First-principles data

CrICl2 [C2/m]; r2SCAN+U+rVV10; cell volume: 422.9 Å³; number of atoms in the cell: 16
MgCdZnO$_{3}$ [P3m1]; PBEsol; cell volume (Z = 1): 79.14 Å³
Li2Cu2ZrSe4 [C2/m]; r²SCAN; cell volume V (18 atoms): 350.1 Å³
W$_{4}$Se$_{5}$Te$_{3}$ [P3m1]; PET-MAD-S 1.6+D3(BJ) (machine-learned potential); cell volume V (12 atoms): 268.4 Å³